Calculated properties

formula & space group & case & method & remark & result \\
\hline
CdSiAsP & I2₁2₁2₁, no. 24 & at the lattice parameters of ZnSiAsP & PBEsol & - & lowest zone-centre optic mode frequency (negative when imaginary) 23.62 cm⁻¹ \\
In2GeO & R-3m & - & MACE-MPA-0 (machine-learned potential) & - & lowest zone-centre optic mode frequency (negative when imaginary) 18.63 cm⁻¹ \\
AlN/InAlN (25% In) (substrate: GaN(0001)) & - & - & HSE06+SOC & - & conduction band step from the first layer to the second layer -1.25 eV; calculated energy gap of the first layer 5.08 eV; calculated energy gap of the second layer 3.57 eV \\
KHo2CuSe4 & Cmcm & at 600 K & r²SCAN+rVV10 & - & cubic force at classical thermal amplitudes (% of harmonic) 30; percentage share of four-phonon interactions in the scattering of heat-conducting phonons 21; wave-like tunneling share of κL in percent 17 \\
SrAg₂SnSe₂S₂ & C2, no. 5 & mobile electrons & r²SCAN+SOC & The undoped crystal's own electrons and holes change the coefficient by 10 μV/K or more up to 10¹⁸ per cm³ at 600 K and up to 10¹⁹ at 900 K, and the second set's often at heavier doping and lower temperature too. Those values hang on the gap, and on giving electrons and holes the same relaxation time. r2SCAN usually makes a gap too narrow. HSE06 gives these bands a gap of 0.83 eV & maximum PF/τ at room temperature with a Seebeck coefficient of at least 100 μV/K in magnitude 2.3 ×10¹⁰ W/(m K² s); maximum PF/τ at 600 K with a Seebeck coefficient of at least 100 μV/K in magnitude 6.1 ×10¹⁰ W/(m K² s); maximum PF/τ at 900 K with a Seebeck coefficient of at least 100 μV/K in magnitude 12 ×10¹⁰ W/(m K² s) \\
K₃Y₃SnS₈ & R-3m, no. 166 & - & r²SCAN+rVV10 & - & main component Vzz of the EFG tensor at K -2.15 ×10²¹ V/m²; K-site field-gradient asymmetry parameter 0.25; unsigned quadrupole coupling constant (QCC) of K 3.13 MHz; maximum potassium nuclear quadrupole resonance (NQR) frequency 1.58 MHz; main component Vzz of the EFG tensor at Y 3.47 ×10²¹ V/m²; Y-site field-gradient asymmetry parameter 0.06 \\
C2H10O3S & P21/c & - & r²SCAN+rVV10 & - & energy above the convex hull 97 meV/atom; cohesive energy 3.73 eV atom⁻¹; crystallographic density Dx 1.35 g/cm3 \\
CsRbZnS & F-43m, no. 216 & - & PBEsol & - & elastic constant C44 11.75 GPa; νH 0.294; polycrystalline longitudinal elastic wave velocity vl 2.683 km s⁻¹; vt (polycrystal) 1.449 km s⁻¹; elastic Debye temperature θD 150.8 K \\
NiPdSi & P4/nmm, no. 129 & - & r²SCAN & - & magnetization M 0.00 μB/atom \\
calcite-type indium orthoborate & - & - & r²SCAN & - & rms thermal displacement of In atoms parallel to c at 298 K 0.064 Å; √⟨u_⊥c²⟩ of In at 298 K 0.062 Å; rms thermal displacement of B atoms parallel to c at 298 K 0.076 Å; √⟨u_⊥c²⟩ of B at 298 K 0.064 Å; rms thermal displacement of O atoms parallel to c at 298 K 0.089 Å; √⟨u_⊥c²⟩ of O at 298 K 0.071 Å \\
MgZr₂Ge & P4/mmm, no. 123 & - & HSE06 & - & calculated VBM–CBM gap 0.00 eV \\
K₅FeO₄ & Pbca, no. 61 & - & r²SCAN+U & - & effective hole mass parallel to a 20 m_e \\
Sc₆AsSe₂S₃ & C2/m, no. 12 & - & r²SCAN & - & imaginary part of the interband dielectric function at 0.5 eV 44; imaginary part of the interband dielectric function at 0.75 eV 22; imaginary part of the interband dielectric function at 1 eV 26; imaginary part of the interband dielectric function at 1.25 eV 11; imaginary part of the interband dielectric function at 1.5 eV 6.3; imaginary part of the interband dielectric function at 2 eV 3.7 \\
Ba₁₂PdAu₆ & R-3, no. 148 & - & r²SCAN & - & main component Vzz of the EFG tensor at Pd -4.67 ×10²¹ V/m²; Pd-site field-gradient asymmetry parameter 0.00; unsigned quadrupole coupling constant (QCC) of Pd 74.5 MHz; maximum palladium nuclear quadrupole resonance (NQR) frequency 22.3 MHz \\
Li8SnO6 & R-3 & - & r²SCAN & - & wavenumber of the most intense infrared band 563 cm⁻¹; intensity of the strongest infrared line 2030 km/mol; total integrated IR intensity 7798 km/mol; highest polar longitudinal optical phonon frequency 766 cm⁻¹ \\
delafossite LaCuO₂ & R-3m, no. 166 & biaxially strained by -0.8% in the (10-10) plane & PBEsol & - & electron effective mass m* 0.71 m_e \\
NbIr(101) [P4/mmm] on top of TiAlN₂(001) [P4/mmm] [rock salt (100)] & - & - & r²SCAN+rVV10 & - & work of separation (WoS) 3.62 J/m²; closest atomic contact across the interface 2.33 Å; junction contact potential 2.71 eV \\
Pt₂Si(100) [I4/mmm]/ZrO₂(111) [P2₁/c] Schottky contact & - & - & r²SCAN+rVV10 with HSE06 band edges & this method failed a lab check: a barrier's change between two metals on one substrate & electron Schottky barrier 1.53 eV; hole Schottky barrier 3.67 eV \\
C₁₁H₁₂O₂S₂ & P2₁, no. 4 & - & r²SCAN+rVV10 & - & density of states effective mass for electrons 4.5 m_e; 300 K effective density of conduction-band states NC 2.4e+20 cm^-3; energy separation between the two lowest conduction bands 0.25 eV; mh* 6.9 m_e; hole DOS effective mass 13 m_e; NV (300 K) 1.1e+21 cm^-3 \\
ZnCo₂F₆ & P-31m, no. 162 & - & r²SCAN+U & - & average volume of zinc atoms by Bader partitioning 8.8 Å³; average volume of cobalt atoms by Bader partitioning 9.1 Å³; average volume of fluorine atoms by Bader partitioning 12.6 Å³ \\
Ra₃SrS₄ & Cmmm, no. 65 & - & r²SCAN+rVV10 & - & energy above the convex hull 33 meV/atom; cohesive energy 4.72 eV atom⁻¹; crystallographic density Dx 5.52 g/cm3; formation energy per atom including spin-orbit coupling -2.307 eV atom⁻¹ \\
C₁₄H₁₅F₆IrO & P-1, no. 2 & - & r²SCAN+rVV10 & - & unsigned quadrupole coupling constant (QCC) of O 0.817 MHz; maximum oxygen nuclear quadrupole resonance (NQR) frequency 0.227 MHz \\
CuBSeS(110) slab & I2₁2₁2₁, no. 24 & S termination above CuB, from the bulk band edges & HSE06 & - & VBM depth below vacuum 5.73 eV \\
GaCr₃TiSe₈ & R3m, no. 160 & - & r²SCAN & - & vibrational free energy at 50 K 33 meV/atom; vibrational free energy at 100 K 29 meV/atom; vibrational free energy at 200 K 12 meV/atom; vibrational free energy at 298 K -17 meV/atom; vibrational free energy at 600 K -146 meV/atom; vibrational free energy at 1000 K -377 meV/atom \\